Calculated properties

Calculations on Mn2As (Pm) with r2SCAN yield a magnetic moment of 0.0 μB/atom.
With r²SCAN+rVV10, we obtain for BeTe (P4₂/mnm, #136) a magnetic moment of 0.0 μB/atom.